{"formula": "trigonal diniobium carbide", "sg": "P-3m1, no. 164", "xc": "MACE-MPA-0 (machine-learned potential)", "unit cell volume [Å³]": 42.18, "number of atoms in the cell": 3}